First-principles data

With PBEsol, we obtain for antifluorite lithium sulphide in Fm$\bar{3}$m, #225 (under +1.5% shear between [110] and [001]) a mean NN distance of 2.436 angstrom, a minimum first-shell coordination distance d$_{min}$ of Li of 2.436 angstrom and a largest Li–ligand distance in the first coordination shell of 2.462 angstrom. Calculations on AlB2-type niobium diboride (+1% strain along [0001], no Poisson relaxation) with PBEsol yield a mean NN distance of 2.004 angstrom, a minimum first-shell coordination distance d$_{min}$ of Nb of 2.440 angstrom and a largest Nb–ligand distance in the first coordination shell of 2.440 angstrom. With PBE, we obtain for a (100)-oriented Al3 P1 Sb2 surface in I$\bar{4}$m2, #119 (8.5 Å slab) a mean NN distance of 2.523 angstrom, a slab thickness between the outermost nuclei of 7.031 angstrom and a minimum interatomic distance of 2.356 angstrom. Calculations on Ir1 Ru1 Ti1 W1 in P4mm, #99 (in the TiWRuCu lattice) with r2SCAN yield a mean NN distance of 2.530 angstrom and a ⟨d⟩ from the Ir site to its 14 NNs of 2.841 angstrom. Calculations on ordered Sc$_{0.5}$Ga$_{0.25}$Al$_{0.25}$N in R3m, #160 (in the Sc$_{2}$InAlN$_{4}$ lattice) with PBEsol yield a mean NN distance of 2.192 angstrom and a ⟨d⟩ from the Ga site to its 6 NNs of 2.198 angstrom. With PBEsol, we obtain for zirconium monocarbide in Fm$\bar{3}$m, #225 (in the TiC lattice) a mean NN distance of 2.147 angstrom and a ⟨d⟩ from the Zr site to its 6 NNs of 2.147 angstrom. Calculations on Mo1 Ru1 in P$\bar{3}$m1, #164 (in the RuIr lattice) with PBEsol yield a mean NN distance of 2.603 angstrom and a ⟨d⟩ from the Mo site to its 12 NNs of 2.712 angstrom. Calculations on dibarium stannate in I4/mmm, #139 (in the Ba$_{2}$PbO$_{4}$ lattice) with PBEsol yield a mean NN distance of 2.263 angstrom and a ⟨d⟩ from the Sn site to its 6 NNs of 2.127 angstrom. Calculations on a (010)-oriented Al1 As3 Ga1 In1 surface in Cm, #8 (4.1 Å slab) with PBEsol yield a mean NN distance of 2.443 angstrom, a slab thickness between the outermost nuclei of 2.623 angstrom and a minimum interatomic distance of 2.408 angstrom.